Calculated properties

Task: estimate the r²SCAN result for ordered Sc$_{0.5}$Al$_{0.5}$N in P3m1, #156.
Answer: unit cell volume (8 atoms) 98.70 Å³

Q: What does HSE give for AlB$_4$NP$_4$ in R3m, #160?
A: The unit cell volume (hexagonal axes) is 355.4 Å³ and the number of atoms in the cell is 30.

Q: What does HSE give for the indium aluminum nitride InAl$_2$N$_3$ in Cmc2$_1$, #36?
A: The unit cell volume is 284.4 Å³ and the number of atoms in the cell is 24.

Q: What does vdW-DF-cx give for ordered Ta$_{0.5}$Nb$_{0.5}$N in P$\bar{6}$m2, #187?
A: The unit cell volume is 42.90 Å³ and the number of atoms in the cell is 4.

Q: What does r²SCAN give for the Mg-Hf-Bi compound MgHfBi in I4/mmm, #139?
A: The unit cell volume (Z = 4) is 290.2 Å³ and the volume per atom is 24.18 Å³.

Task: estimate the PET-MAD-S 1.6 (machine-learned potential) result for the scandium cobalt carbide Sc$_3$CoC$_4$ in Immm, #71.
Answer: unit cell volume 176.2 Å³, number of formula units Z 2 and volume per atom 11.01 Å³

Q: What does r²SCAN give for the lanthanum nickel platinum silicide La$_4$NiPt$_3$Si$_4$ in C2, #5?
A: The unit cell volume (24 atoms) is 522.7 Å³.

Q: What does PET-OMAD-S+D3(BJ) (machine-learned potential) give for the lead tin oxide PbSn$_3$O$_4$ in Pmm2, #25?
A: The unit cell volume (Z = 1) is 132.2 Å³.

Q: What does r2SCAN+rVV10 give for OsSbTe in P2$_1$/c, #14?
A: The unit cell volume (12 atoms) is 268.3 Å³.

Q: What does r²SCAN give for the Mn-Fe-Ir compound Mn$_2$FeIr in P3$_1$21, #152?
A: The unit cell volume is 160.9 Å³ and the number of formula units Z is 3.

Task: estimate the PET-OMAD-S (machine-learned potential) result for the Ti-Au-Zn-Ga compound TiAuZnGa in P$\bar{1}$, #2.
Answer: unit cell volume 61.46 Å³ and number of formula units Z 1

Task: estimate the r²SCAN result for the Ti-Nb-Al compound Ti$_3$NbAl$_2$ in I4/mmm, #139.
Answer: unit cell volume (24 atoms) 396.5 Å³

Task: estimate the r2SCAN+rVV10 result for the scandium silicide Sc$_5$Si$_3$ in I4/mcm, #140.
Answer: unit cell volume (32 atoms) 611.4 Å³

Q: What does LDA give for TiPtGeSi in Pmn2$_1$, #31?
A: The unit cell volume (8 atoms) is 119.1 Å³.

Q: What does revTPSS give for FeV2O4 in Fd-3m?
A: The unit cell volume is 594.7 Å³ and the number of atoms in the cell is 56.

Q: What does r2SCAN+rVV10 give for CrBr2 in C2/m (remark: not the ground state)?
A: The unit cell volume (Z = 2) is 159.9 Å³ and the volume per atom is 26.66 Å³.

Q: What does r2SCAN+rVV10 give for the Mo-Ga compound MoGa$_2$ in Cmcm, #63?
A: The unit cell volume (Z = 4) is 179.6 Å³.

Task: estimate the HSE result for SiAs$_{12}$O$_{20}$ in I$\bar{4}$, #82.
Answer: unit cell volume 1242 Å³, number of formula units Z 2 and volume per atom 18.82 Å³

Task: estimate the GGA-PBEsol result for LiF2 in P-1.
Answer: unit cell volume (6 atoms) 66.78 Å³

Task: estimate the r2SCAN+rVV10 result for Lu$_8$B$_{18}$O$_{27}$Cl$_{24}$ in P3, #143.
Answer: unit cell volume 1372 Å³ and number of formula units Z 1

Q: What does HSE give for Ca$_2$SF$_2$ in P$\bar{3}$m1, #164?
A: The unit cell volume (5 atoms) is 87.13 Å³ and the volume per atom is 17.43 Å³.

Task: estimate the r2SCAN+rVV10 result for NiFeTh₃N₅ in C2/m, no. 12.
Answer: unit cell volume (Z = 4) 545.2 Å³

Q: What does r²SCAN give for Eu2YAgSe4 in I4/mmm?
A: The unit cell volume (16 atoms) is 426.4 Å³ and the volume per atom is 26.65 Å³.

Task: estimate the BEEF-vdW result for InPCl$_6$ in P312, #149.
Answer: unit cell volume (Z = 1) 220.8 Å³